Calculated properties

We ran DFT-PBEsol on BaAl2O4 (space group Ama2) and found that its unit cell volume is 411.5 Å³ and its number of atoms in the cell is 28.

We ran r2SCAN0 on dimorphite (As4S3) (space group Pnma) and found that its unit cell volume (28 atoms) is 825.2 Å³ and its volume per atom is 29.47 Å³.

When HfZrO4 (space group Pc) is calculated with DFT-PBE, the unit cell volume is 137.4 Å³ and the number of atoms in the cell is 12.

When HfZr2MoN4 (space group Pmm2) is calculated with DFT (LDA), the unit cell volume is 87.90 Å³ and the number of atoms in the cell is 8.

We ran DFT (r2SCAN) on Nb2OsB2 (space group P4/mnc) and found that its unit cell volume is 238.8 Å³, its number of atoms in the cell is 20 and its volume per atom is 11.94 Å³.

When Ta3Hg2C2 (space group R-3m) is calculated with DFT (r2SCAN), the unit cell volume (hexagonal axes) is 316.9 Å³, the number of atoms in the cell is 21 and the volume per atom is 15.09 Å³.

When MnCl3 (space group C2/c) is calculated with r2SCAN+U, the unit cell volume is 356.3 Å³ and the number of formula units Z is 4.

When YCr2SiP (space group I4mm) is calculated with TM (remark: not the ground state), the unit cell volume (Z = 2) is 150.1 Å³.

When LiIn2 (space group P-3m1) is calculated with PBE+D3(BJ), the unit cell volume (Z = 1) is 65.80 Å³.

We ran DFT (r2SCAN) on Ca3(SO4)2(TeO3) (space group P1) and found that its unit cell volume is 242.1 Å³ and its number of atoms in the cell is 17.

When TiTa3C2 (space group P3m1) is calculated with hybrid DFT (HSE06), the unit cell volume (Z = 1) is 81.21 Å³ and the volume per atom is 13.53 Å³.

When MgTaNbO6 (space group P-42_1m) is calculated with DFT (r2SCAN), the unit cell volume is 205.2 Å³, the number of formula units Z is 2 and the volume per atom is 11.40 Å³.

When HfTaTc2 (space group Fm-3m) is calculated with DFT (r2SCAN), the unit cell volume is 263.7 Å³, the number of atoms in the cell is 16 and the volume per atom is 16.48 Å³.

When Y2Rh3Ir (space group R-3m) is calculated with DFT (r2SCAN), the unit cell volume (hexagonal axes, 18 atoms) is 317.3 Å³ and the volume per atom is 17.63 Å³.

When PbSnS3 (space group C2/m) is calculated with DFT (r2SCAN), the unit cell volume is 515.3 Å³ and the number of formula units Z is 4.

We ran hybrid DFT (HSE06) on Li2MgZnH6 (space group R3) and found that its unit cell volume (hexagonal axes) is 265.7 Å³ and its number of atoms in the cell is 30.